According to r2SCAN, trigonal CaMgZnN2 (P3m1) has a density of 4.16 g/cm³, a formation energy ΔE_cp relative to the most competing phases of -8 meV/atom and an atomization energy per atom of 3.76 eV per atom.
According to r2SCAN+U, tetragonal BeMnF4 (I4_1/amd) has a density of 3.60 g/cm³ and a formation energy ΔE_cp relative to the most competing phases of -3 meV/atom.
At the r2SCAN+rVV10 level, orthorhombic RbPt (Cmcm) shows a density of 7.08 g/cm³, an atomization energy per atom of 3.47 eV per atom and an electronic density of states at the Fermi level N(E_F) of 0.377 per eV per atom.
According to r2SCAN+rVV10, Sc3AlO (P63/mmc) has a density of 3.52 g/cm³, a formation energy ΔE_cp relative to the most competing phases of -40 meV/atom and an atomization energy per atom of 5.44 eV per atom.
At the r2SCAN level, orthorhombic B3O4F (Cmc2_1) shows a density of 1.91 g/cm³, a formation energy ΔE_cp relative to the most competing phases of 10 meV/atom and an atomization energy per atom of 6.46 eV per atom.
At the PBEsol level, Na2Te (Fm-3m) (-0.8% uniaxial strain along [110]) shows a density of 3.049 g/cm³, an average nearest-neighbor distance of 3.125 Å, a distance from tellurium to the closest atom in its first coordination shell of 3.125 Å, a distance from tellurium to the furthest atom in its first coordination sphere of 3.138 Å and an avg. transverse strain ε_T of 0.207 %. In experiments on unstrained Na2Te (Fm-3m), the density is 2.9 g/cm³.
At the r2SCAN level, SrRuSbF (P4/nmm) shows a density of 6.68 g/cm³, a formation energy ΔE_cp relative to the most competing phases of 23 meV/atom, an atomization energy per atom of 4.79 eV per atom and an electronic density of states at the Fermi level N(E_F) of 0.25 per eV per atom.
At the HSE06 level, Zn3As2 (P-4m2) shows a density of 5.60 g/cm³ and a formation energy ΔE_cp relative to the most competing phases of 39 meV/atom. As measured, Zn3As2 (phase not stated) has a density of 5.528 g/cm³ (298 K).
According to r2SCAN+rVV10, tetragonal ThSbTe (P4/nmm) has a density of 8.94 g/cm³, a formation energy ΔE_cp relative to the most competing phases of -50 meV/atom, an atomization energy per atom of 5.14 eV per atom and an electronic density of states at the Fermi level N(E_F) of 0.41 per eV per atom.
According to r2SCAN+rVV10, R-Nb2O5 has a density of 4.53 g/cm³, a formation energy ΔE_cp relative to the most competing phases of 29 meV/atom and an atomization energy per atom of 6.87 eV per atom. In the lab, Nb2O5 (phase not stated) shows a density of 4.47 g/cm³ (given as specific gravity) and a cohesive energy of 6.85 eV per atom (atomization enthalpy at 298 K, from measured heats, thermochemical cycle).
According to r2SCAN+D4, cinnabar-type HgO has a density of 10.97 g/cm³ and a formation energy ΔE_cp relative to the most competing phases of -405 meV/atom. In the lab, HgO (P3121) shows a density of 11.14 g/cm³ (trigonal).
According to r2SCAN, monoclinic NaGeSbO5 (C2/c) has a density of 5.00 g/cm³, a formation energy ΔE_cp relative to the most competing phases of -18 meV/atom and an atomization energy per atom of 4.53 eV per atom.